Ta5C4 (P-3m1) | r2SCAN+rVV10 | total spin moment: 0.00 μB/formula unit
GeIrF8 (Pca21) | r2SCAN+rVV10 (remark: the magnetic order is undecided) | total spin moment per formula unit: 1.0 μB
digallium triselenide (Cmc21) | vdW-DF-cx | total spin moment: 0.00 μB per formula unit
Mo3MnRu2 (P4/mmm) | GGA-PBEsol (remark: another spin order may be lower) | total spin moment: 0.53 μB per formula unit
Ni3BiSbS2 (R-3m) | r²SCAN | total spin moment: 0.00 μB/formula unit
MnAlGeO5 (Pnnm) | r2SCAN+U | magnetic moment per formula unit: 0.00 μB
Cd8SnGe7P16 (I-4) | r2SCANh | magnetic moment: 0.00 μB per formula unit
Sc13Al2 (P-1) | r²SCAN | total spin moment: 0.68 μB/formula unit
Li5Sc4TiIr4InSn5 (I-4) | r²SCAN | total spin moment: 0.00 μB/formula unit
Sr3Fe2MoO9 (C2/m) | PBE+U (remark: other calculations of this phase find no net moment) | magnetic moment per formula unit: 5.00 μB
Sr2YMnO5 (P21/m) | r2SCAN+U | net magnetic moment: 0.00 μB per formula unit
IrMnTe4 (P2/m) | vdW-DF-cx (remark: other calculations of this phase find no net moment) | total magnetic moment: 2.99 μB/formula unit
Sc2Ni2SnTe (R3m) | GGA-PBE | magnetic moment: 0.00 μB per formula unit
HfTi2NbO8 (Cmmm) | GGA-PBEsol (remark: another spin order may be lower) | magnetic moment per formula unit: 0.78 μB
silver tetrachloroaurate (C2/c) | HSE06+D3 | magnetic moment: 0.00 μB/formula unit
UFeSe3 (Cmcm) | HSE06 (remark: other calculations of this phase find no net moment) | magnetic moment: 4.0 μB/formula unit
MgFeVO4 (Imma) | r2SCAN+U | total magnetic moment per formula unit: 3.00 μB
Na4SnO3 (Cc) | r²SCAN | magnetic moment: 0.00 μB/formula unit
Li2CuGe (F-43m) | r²SCAN | magnetic moment per formula unit: 0.00 μB
In2WO6 (P212121) | r²SCAN | net magnetic moment: 0.00 μB/formula unit
DyTi2Ga4 (I4/mmm) | r²SCAN (remark: other calculations of this phase find no net moment) | total magnetic moment: 6.69 μB per formula unit
NaSr4Fe10As10 (I4/m) | GGA-PBE | total magnetic moment per formula unit: 0.18 μB
RbYTe2 (P63/mmc) | r²SCAN | total magnetic moment per formula unit: 0.00 μB
Na2FeIrO6 (P21/c) | r2SCAN+U (remark: the magnetic order is undecided) | total spin moment: 0.00 μB per formula unit
BaNi2Si4 (I4/mmm) | GGA-PBE | total spin moment per formula unit: 0.00 μB
Ni5Si (Cmmm) | GGA-PBEsol | total spin moment: 0.59 μB/formula unit
tricobalt phosphide (I-4) | r²SCAN | net moment: 3.76 μB/formula unit
Sb2SeBr (R-3m) | r2SCAN+rVV10 | total spin moment: 0.00 μB/formula unit
AgCdIn2V3O12 (C2/c) | r²SCAN | magnetic moment per formula unit: 0.00 μB
Ba12V4O19 (C2/m) | r²SCAN (remark: the magnetic order is undecided) | total spin moment: 4.00 μB per formula unit
EuSrTi2O6 (I-42m) | PBEsol+SOC (remark: another spin order may be lower) | total magnetic moment: 6.74 μB/formula unit
CeTiO4 (C2/c) | r²SCAN | M_tot per f.u.: 0.00 μB